Calculated properties

| compound | space group | system | functional | remark | result | observed |
|---|---|---|---|---|---|---|
| As4 Cd1 Ge1 In2 | I$\bar{4}$ | (102)-oriented surface | r²SCAN+rVV10 | - | γ$_{surf}$ 0.68 J/m2 | - |
| cubic TiS$_{2}$ | - | uniaxially strained by -2.4% along [001] | DFT (PBEsol) | - | strain energy per atom 2.231 meV/atom; uniaxial normal stress (compression negative) -1.376 GPa | - |
| monoclinic HfO$_{2}$ | P2$_{1}$/c | Ca$_\text{Hf}$-W$_\text{Hf}$ pair | HSE06 hybrid DFT | - | binding energy (Ca$_\text{Hf}^{-2}$ + W$_\text{Hf}^{+2}$ → (Ca$_\text{Hf}$-W$_\text{Hf}$)$^{0}$, positive means attraction) 1.21 eV; binding energy (Ca$_\text{Hf}^{-2}$ + W$_\text{Hf}^{+1}$ → (Ca$_\text{Hf}$-W$_\text{Hf}$)$^{-1}$, positive means attraction) 0.68 eV; binding energy (Ca$_\text{Hf}^{-2}$ + W$_\text{Hf}^{0}$ → (Ca$_\text{Hf}$-W$_\text{Hf}$)$^{-2}$, positive means attraction) 0.16 eV; binding energy (Ca$_\text{Hf}^{-2}$ + W$_\text{Hf}^{-1}$ → (Ca$_\text{Hf}$-W$_\text{Hf}$)$^{-3}$, positive means attraction) -0.32 eV | - |
| Hg1 Sn1 Te4 Tl2 | I$\bar{4}$2m | holes | HSE06+SOC | - | Seebeck coefficient S at T = 600 K and doping concentration 1e+18 cm⁻³ 109 μV K⁻¹; Seebeck coefficient S at T = 600 K and doping concentration 1e+19 cm⁻³ 281 μV K⁻¹; Seebeck coefficient S at T = 600 K and doping concentration 1e+20 cm⁻³ 118 μV K⁻¹; Seebeck coefficient S at T = 600 K and doping concentration 1e+21 cm⁻³ 57 μV K⁻¹ | - |
| SrMnF5 | C2/c | - | r²SCAN+SOC | - | m$_{L}$(Mn) with the spin axis along [−0.01 0 1] -0.027 Bohr magnetons; m$_{orb}$(Mn) for M ∥ b -0.011 Bohr magnetons | - |
| Sc1 Sn1 Te3 Tl1 | P2$_{1}$/m | - | r²SCAN+rVV10 | - | V$_{zz}$(Sn) -7.89 ×10²¹ V/m²; tin electric field gradient (EFG) asymmetry parameter 0.76 | - |
| rhombohedral RbSmSe$_{2}$ (0001) on cubic SrF$_{2}$ (111) | - | - | r²SCAN+rVV10 with HSE06 band edges | 4f levels left out | barrier height for holes going from the film to the substrate 7.52 eV; barrier height for electrons going from the substrate to the film 0.96 eV | - |
| RuGe4P4 | P1 | - | r2SCAN meta-GGA | - | Ge–P nearest-neighbor distance 2.30 Å; Ru–P nearest-neighbor distance 2.37 Å | - |
| RuZnSn4 | I4/mcm | - | r2SCAN meta-GGA | - | R at λ = 450 nm 59 %; R at λ = 550 nm 60 %; R at λ = 633 nm 59 %; R at λ = 650 nm 58 % | - |
| Bi2 Ca1 O6 | P$\bar{3}$1m | - | phonons at Γ and the response to a field (r²SCAN) | - | AMSET input static dielectric constant ε$_{0}$ 11.2; effective polar optical phonon energy ħω_po 54 meV | - |
| Ba2 Ga1 Mo1 O6 | I4/mmm | - | r²SCAN+U | - | V$_{zz}$(Ba) -4.14 ×10²¹ V/m²; barium electric field gradient (EFG) asymmetry parameter 0.00; magnitude of C$_{Q}$(Ba) 23.6 MHz; highest nuclear quadrupole resonance frequency of barium 11.8 MHz; V$_{zz}$(Ga) 4.46 ×10²¹ V/m²; gallium electric field gradient (EFG) asymmetry parameter 0.00 | - |
| InAl3As4 | Pmn21 | - | HSE06 hybrid DFT | - | calculated smallest direct gap 2.21 eV; calculated band gap in the presence of spin-orbit coupling 1.99 eV | - |
| Au3 Ba2 Ga1 | Pmm2 | - | r2SCAN meta-GGA | - | D(E$_{F}$) with spin-orbit interaction 0.57 per eV per atom | - |
| HfB2 on ZnO(10-10) | - | - | r2SCAN meta-GGA | - | specific interface energy γ$_{i}$ -1.26 J/m2 | - |
| Na2 Pu1 Se4 Th1 | P2/m | - | r²SCAN+rVV10 | - | calculated electronic band gap 0.00 eV | - |
| GdOs2Si2 | I4/mmm | - | r2SCAN meta-GGA | metallic, and in good metals electrons carry most of the heat | B/G 1.88; longitudinal sound velocity v$_{L}$ 5.00 km/s; shear sound velocity 2.79 km/s; average elastic wave velocity v$_{m}$ 3.10 km/s; T$_{D}$ 360 K; minimum phonon thermal conductivity 0.89 W/mK | - |
| Mg3Ag4Zn2 | C2/m | - | r2SCAN meta-GGA | - | elastic modulus c$_{11}$ 137 GPa; elastic modulus c$_{12}$ 60.1 GPa; elastic modulus c$_{13}$ 39.6 GPa; elastic modulus c$_{22}$ 136 GPa; elastic modulus c$_{23}$ 39.9 GPa; elastic modulus c$_{33}$ 157 GPa | - |
| Ti4TaFe | C2/m | - | r2SCAN meta-GGA | - | Ti 3d partial density of states at the Fermi level per eV per Ti atom 0.89; Ta 5d partial density of states at the Fermi level per eV per Ta atom 0.68; Fe 3d partial density of states at the Fermi level per eV per Fe atom 0.28 | - |
| Te1 Zn1 | - | - | r²SCANh | - | highest zone-centre mode frequency (LO/TO splitting included) 206 cm-1; LO phonon frequency at Γ 206 cm-1 | zone-centre LO phonon 202 cm⁻¹ (sphalerite) |
| ML WSe$_{2}$ supported on Ti$_{3}$C$_{2}$Cl$_{2}$ | - | - | r²SCAN+rVV10 | - | unrelaxed work of separation W$_{sep}$ 0.272 J/m2; interlayer distance 3.45 Å; work function Φ of the contact 4.52 eV; vacuum level change (sheet-covered minus bare surface) 0.0777 eV | - |
| Sr2ScAlSe5 | Cmc21 | - | r²SCAN+rVV10 | - | hole mass along the b-axis 0.60 m_e; hole effective mass along a 1.9 m_e; m$_{h}$* along c 2.1 m_e | - |
| Cr2MoO6 | P42/mnm | - | r²SCAN+U | - | single-axis rms displacement u$_{rms}$ (Cr, 298 K) 0.055 Å; single-axis rms displacement u$_{rms}$ (Mo, 298 K) 0.053 Å; single-axis rms displacement u$_{rms}$ (O, 298 K) 0.068 Å | - |
| Bi12 O20 Y1 | I23 | - | r2SCAN meta-GGA | - | V$_{zz}$(Y) 0.00 ×10²¹ V/m²; V$_{zz}$(Bi) -66.3 ×10²¹ V/m²; bismuth electric field gradient (EFG) asymmetry parameter 0.21; magnitude of C$_{Q}$(Bi) 676 MHz; highest nuclear quadrupole resonance frequency of bismuth 112 MHz | - |
| In2 Pd1 Zr1 | Cmcm | - | r2SCAN meta-GGA | - | Zr 4d electron count per atom (filled states) 3.0; Zr 4d-band center vs. E$_{F}$ (occupied states) -2.01 eV; Pd 4d electron count per atom (filled states) 9.3; Pd 4d-band center vs. E$_{F}$ (occupied states) -3.81 eV; In 5s electron count per atom (filled states) 1.0; In 5s-band center vs. E$_{F}$ (occupied states) -6.56 eV | - |